| formula | symmetry | case | functional | remark | formation energy [eV] |
|---|---|---|---|---|---|
| orthorhombic Ru3Co3Ge2Si4 | Amm2, #38 | neutral ruthenium vacancy (next to 2 Co, 4 Ge, 4 Ru and 4 Si), 36-atom supercell, referenced to the pure elements | AM05 | doubtful: it includes the strain energy of another functional's geometry | 1.0 |
| Zr5Sb3 | P63/mcm | neutral Sb-on-Zr antisite (5-fold site), 48-atom cell, Sb-rich | DFT-r2SCAN | - | -1.8 |